crystal; space group; system; method; result
ScxHf1−xN (x = 0.5); Fm-3m; randomly mixed alloy; r²SCAN; "average Sc–N nearest-neighbor distance 2.26 Å; average Hf–N nearest-neighbor distance 2.25 Å"
LaV0.75Ti0.25O3; Pnma; random alloy; r2SCAN+U; "average V–O nearest-neighbor distance 2.04 Å; average Ti–O nearest-neighbor distance 1.97 Å"
Cu2Zn0.5Mg0.5SiSe4; Pmn21; random alloy; r²SCAN; "average Zn–Se nearest-neighbor distance 2.49 Å; average Mg–Se nearest-neighbor distance 2.58 Å"
MoxW1−xSe2 (x = 0.111); P63/mmc; randomly mixed alloy; r2SCAN+rVV10; "average Mo–Se nearest-neighbor distance 2.53 Å; average W–Se nearest-neighbor distance 2.53 Å"
Sb0.5Bi0.5; R-3m; random alloy; r2SCAN+rVV10; "average NN distance d(Sb–Sb) 2.92 Å; average Sb–Bi nearest-neighbor distance 3.00 Å; average NN distance d(Bi–Bi) 3.06 Å"
CuAl(Te1−xSex)2 (x = 0.75); I-42d; randomly mixed alloy; r2SCAN+rVV10; "average Cu–Te nearest-neighbor distance 2.54 Å; average Cu–Se nearest-neighbor distance 2.42 Å; average Al–Te nearest-neighbor distance 2.59 Å; average Al–Se nearest-neighbor distance 2.41 Å"
CdGexSi1−xP2 (x = 0.375); I-42d; randomly mixed alloy; r²SCAN; "average Ge–P nearest-neighbor distance 2.33 Å; average Si–P nearest-neighbor distance 2.26 Å"
MgxMn1−xSe (x = 0.75); P63mc; randomly mixed alloy; r2SCAN+rVV10; "average Mg–Se nearest-neighbor distance 2.57 Å; average Mn–Se nearest-neighbor distance 2.54 Å"